Calculations on O at an interstitial site in orthorhombic Ta2Ge (space group Pnma) with r2SCAN meta-GGA yield an E_b of one added O atom of 2.05 eV, a change in cell volume induced by one extra oxygen atom of 7.7 Å^3 and an O-induced change in net cell magnetic moment (one atom added) of 0.00 μB.
With r2SCAN meta-GGA, we obtain for O at an interstitial site in trigonal Ti5Os4 (space group P-3m1) an E_b of one added O atom of 2.37 eV, a change in cell volume induced by one extra oxygen atom of 8.4 Å^3 and an O-induced change in net cell magnetic moment (one atom added) of 0.00 μB.